DFT results

- VBSe [R-3m]: rVV10 conventional cell volume (hexagonal axes, 18 atoms) 244.9 Å³, volume per atom 13.61 Å³
- ordered In0.25Ga0.5Al0.25Sb [Cm]: SevenNet-l3i5+D3(BJ) (machine-learned potential) unit cell volume (16 atoms) 478.6 Å³
- TaAg5Zn4 [P4/mmm]: PBEsol unit cell volume 155.2 Å³, number of formula units Z 1
- Ag3Cu [Pmm2]: PBEsol unit-cell volume 61.91 Å³, number of atoms in the cell 4
- C20H12Br2N4O4 [Cc]: rVV10 volume of the unit cell (168 atoms) 1825 Å³
- Al6AsSb5 [C2]: PBEsol cell volume 672.5 Å³, number of formula units Z 2, volume per atom 28.02 Å³
- ordered Zr0.5Ti0.5Si0.75Ge0.25Te [Fmm2]: PET-MAD-S 1.6 (machine-learned potential) (remark: doubtful: it relaxed to a cell whose proportions differ from the given one's by over 8%) unit-cell volume 1067 Å³, number of atoms in the cell 48
- TlHoSiS4 [P21/m]: r2SCAN+rVV10 volume of the conventional unit cell (Z = 2) 333.2 Å³
- AlTe [C2/m]: rVV10 conventional cell volume 256.5 Å³, number of formula units Z 4
- AuIn2 [I4/mcm]: PET-MAD-S 1.6 (machine-learned potential) volume of the unit cell (12 atoms) 269.0 Å³
- Ti3Co3RuAl [C2221]: PBEsol volume of the conventional unit cell 409.7 Å³, number of atoms in the cell 32
- rock-salt baria: r2SCAN unit cell volume (Z = 4) 170.4 Å³
- Ag7Al3 [C2/m]: SevenNet-l3i5 (machine-learned potential) unit cell volume 344.2 Å³, number of atoms in the cell 20, volume per atom 17.21 Å³
- TaPd [Pmma]: rMS-RPBEl cell volume V 63.94 Å³, number of atoms in the cell 4
- Be5Zr [P6/mmm]: PBEsol cell volume 61.42 Å³, number of formula units Z 1
- KNi2Te2 [I4/mmm]: r2SCAN cell volume 240.4 Å³, number of atoms in the cell 10
- TlCuSe2 [I-42d]: RPBE unit cell volume 446.4 Å³, number of atoms in the cell 16
- vanadium(IV) selenide [R3m]: r2SCAN+rVV10 unit cell volume (hexagonal axes) 184.7 Å³, number of formula units Z 3
- TiTa2C3 [Cmcm]: PBEsol conventional cell volume (Z = 4) 255.6 Å³
- Rb2TeBr4I2 [I4/m]: HISS cell volume 710.2 Å³, number of atoms in the cell 18
- Ir2PdSi2 [P4/mbm]: LDA volume of the conventional unit cell 134.5 Å³, number of atoms in the cell 10
- ScInO3 [R3c]: MACE-MPA-0 (machine-learned potential) unit cell volume (hexagonal axes, Z = 6) 378.7 Å³, volume per atom 12.62 Å³
- HfZrTaTeSe5 [Cm]: rVV10 cell volume 465.3 Å³, number of formula units Z 2
- Ti2CoCu [P21/m]: r2SCAN unit cell volume 110.3 Å³, number of formula units Z 2